formula; space group; method; result
TlGdAgTe3 (thallium gadolinium silver telluride); Cmcm, No. 63; r2SCAN+rVV10; "Bader partial charge averaged over Tl sites 0.52 e; Bader partial charge averaged over Ag sites -0.01 e; Bader partial charge averaged over Gd sites 1.69 e; Bader partial charge averaged over Te sites -0.73 e"
LaYb4O(BO3)3; Cm; DFT-r2SCAN; "Bader partial charge averaged over La sites 2.10 e; Bader partial charge averaged over Yb sites 1.67 e; Bader partial charge averaged over B sites 2.38 e; Bader partial charge averaged over O sites -1.60 e"
Tm2ReB6 (thulium rhenium boride); Pbam, No. 55; DFT-r2SCAN; "Bader partial charge averaged over Tm sites 1.66 e; Bader partial charge averaged over Re sites 0.23 e; Bader partial charge averaged over B sites -0.59 e"
PtCu2Zn3; P-3m1; DFT-r2SCAN; "Bader partial charge averaged over Pt sites -1.06 e; Bader partial charge averaged over Cu sites -0.04 e; Bader partial charge averaged over Zn sites 0.38 e"
Pr2Zn17 intermetallic; P63/mmc, No. 194; DFT-r2SCAN; "Bader partial charge averaged over Pr sites 1.40 e; Bader partial charge averaged over Zn sites -0.17 e"
BaIr2SnSb; P21/m; DFT-r2SCAN; "Bader partial charge averaged over Ba sites 1.29 e; Bader partial charge averaged over Ir sites -1.07 e; Bader partial charge averaged over Sn sites 0.51 e; Bader partial charge averaged over Sb sites 0.35 e"
RhPd2Cu intermetallic; R3m, No. 160; DFT-r2SCAN; "Bader partial charge averaged over Rh sites 0.05 e; Bader partial charge averaged over Pd sites -0.13 e; Bader partial charge averaged over Cu sites 0.21 e"
C18H14ClNO2; P21, No. 4; r2SCAN+rVV10; "Bader partial charge averaged over C sites 0.15 e; Bader partial charge averaged over H sites 0.08 e; Bader partial charge averaged over O sites -1.18 e; Bader partial charge averaged over N sites -1.27 e; Bader partial charge averaged over Cl sites -0.27 e"
Ba2AuGe3; P-6m2; DFT-r2SCAN; "Bader partial charge averaged over Ba sites 1.28 e; Bader partial charge averaged over Au sites -0.95 e; Bader partial charge averaged over Ge sites -0.54 e"
Ag2HfI8 (silver hafnium iodide); C2/m, No. 12; r2SCAN+rVV10; "Bader partial charge averaged over Ag sites 0.33 e; Bader partial charge averaged over Hf sites 2.09 e; Bader partial charge averaged over I sites -0.34 e"
CePt2In; P63/mmc; DFT-r2SCAN; "Bader partial charge averaged over Ce sites 1.63 e; Bader partial charge averaged over Pt sites -1.11 e; Bader partial charge averaged over In sites 0.60 e"
C5H6ClN3O3; P21/c, No. 14; r2SCAN+rVV10; "Bader partial charge averaged over C sites 0.35 e; Bader partial charge averaged over H sites 0.33 e; Bader partial charge averaged over O sites -0.58 e; Bader partial charge averaged over N sites -0.60 e; Bader partial charge averaged over Cl sites -0.23 e"
ZrAuSn2 intermetallic; P4/mmm, No. 123; DFT-r2SCAN; "Bader partial charge averaged over Zr sites 1.37 e; Bader partial charge averaged over Au sites -0.99 e; Bader partial charge averaged over Sn sites -0.19 e"
CaAgIn intermetallic; Pnma, No. 62; DFT-r2SCAN; "Bader partial charge averaged over Ca sites 1.38 e; Bader partial charge averaged over Ag sites -1.01 e; Bader partial charge averaged over In sites -0.38 e"
SrCoNiGe2; I-4m2; DFT-r2SCAN; "Bader partial charge averaged over Sr sites 1.38 e; Bader partial charge averaged over Co sites -0.11 e; Bader partial charge averaged over Ni sites -0.30 e; Bader partial charge averaged over Ge sites -0.49 e"
Ba2TaN3 (barium tantalum nitride); C2/c, No. 15; DFT-r2SCAN; "Bader partial charge averaged over Ba sites 1.42 e; Bader partial charge averaged over Ta sites 2.32 e; Bader partial charge averaged over N sites -1.72 e"
Bi4Ta2O11 (bismuth tantalum oxide); P-1, No. 2; DFT-r2SCAN; "Bader partial charge averaged over Bi sites 1.98 e; Bader partial charge averaged over Ta sites 3.04 e; Bader partial charge averaged over O sites -1.27 e"
Mn2Pd9Sb; P4/mmm; DFT-r2SCAN; "Bader partial charge averaged over Mn sites 0.96 e; Bader partial charge averaged over Pd sites -0.29 e; Bader partial charge averaged over Sb sites 0.69 e"
C10H14AgNO6S; P21; r2SCAN+rVV10; "Bader partial charge averaged over Ag sites 0.68 e; Bader partial charge averaged over C sites -0.01 e; Bader partial charge averaged over O sites -1.32 e; Bader partial charge averaged over N sites -1.25 e; Bader partial charge averaged over H sites 0.37 e; Bader partial charge averaged over S sites 3.38 e"
AuGe(PO4)2; C2/m, No. 12; DFT-r2SCAN; "Bader partial charge averaged over Au sites 1.11 e; Bader partial charge averaged over Ge sites 2.70 e; Bader partial charge averaged over P sites 3.90 e; Bader partial charge averaged over O sites -1.45 e"
Nb4AlC2S; P-6m2, No. 187; DFT-r2SCAN; "Bader partial charge averaged over Nb sites 1.33 e; Bader partial charge averaged over Al sites -0.31 e; Bader partial charge averaged over C sites -1.88 e; Bader partial charge averaged over S sites -1.25 e"
ScPd9Cu2 intermetallic; P4/mmm, No. 123; DFT-r2SCAN; "Bader partial charge averaged over Sc sites 1.67 e; Bader partial charge averaged over Pd sites -0.25 e; Bader partial charge averaged over Cu sites 0.31 e"
MgCl2·4H2O; Pbcn; r2SCAN+rVV10; "Bader partial charge averaged over Mg sites 1.77 e; Bader partial charge averaged over O sites -1.29 e; Bader partial charge averaged over H sites 0.62 e; Bader partial charge averaged over Cl sites -0.78 e"
K2CaCd2O4; C2/m; DFT-r2SCAN; "Bader partial charge averaged over K sites 0.81 e; Bader partial charge averaged over Ca sites 1.57 e; Bader partial charge averaged over Cd sites 1.03 e; Bader partial charge averaged over O sites -1.32 e"
Li6PbI8 (lithium lead iodide); Fm-3m, No. 225; r2SCAN+rVV10; "Bader partial charge averaged over Li sites 0.91 e; Bader partial charge averaged over Pb sites 0.96 e; Bader partial charge averaged over I sites -0.81 e"
Na4Mn3CrSe8; R-3m; DFT-r2SCAN; "Bader partial charge averaged over Na sites 0.85 e; Bader partial charge averaged over Mn sites 1.22 e; Bader partial charge averaged over Cr sites 1.31 e; Bader partial charge averaged over Se sites -1.05 e"
Ti6WRu5 intermetallic; Immm, No. 71; DFT-r2SCAN; "Bader partial charge averaged over Ti sites 1.38 e; Bader partial charge averaged over W sites -1.05 e; Bader partial charge averaged over Ru sites -1.45 e"
Ba2ZnAs2 (barium zinc arsenide); P21/c, No. 14; r2SCAN+rVV10; "Bader partial charge averaged over Ba sites 1.33 e; Bader partial charge averaged over Zn sites 0.17 e; Bader partial charge averaged over As sites -1.42 e"
NaCr3V2Se8 (sodium chromium vanadium selenide); C2/m, No. 12; DFT-r2SCAN; "Bader partial charge averaged over Na sites 0.90 e; Bader partial charge averaged over Cr sites 1.26 e; Bader partial charge averaged over V sites 1.36 e; Bader partial charge averaged over Se sites -0.92 e"
C14H14BrNO4; P21, No. 4; r2SCAN+rVV10; "Bader partial charge averaged over C sites 0.15 e; Bader partial charge averaged over H sites 0.07 e; Bader partial charge averaged over O sites -0.84 e; Bader partial charge averaged over N sites 0.45 e; Bader partial charge averaged over Br sites -0.10 e"
Ti12SnBi3 intermetallic; Pmmm, No. 47; DFT-r2SCAN; "Bader partial charge averaged over Ti sites 0.56 e; Bader partial charge averaged over Sn sites -1.78 e; Bader partial charge averaged over Bi sites -1.63 e"
Ce2Ru2In3 intermetallic; Pnma, No. 62; DFT-r2SCAN; "Bader partial charge averaged over Ce sites 1.21 e; Bader partial charge averaged over Ru sites -1.04 e; Bader partial charge averaged over In sites -0.12 e"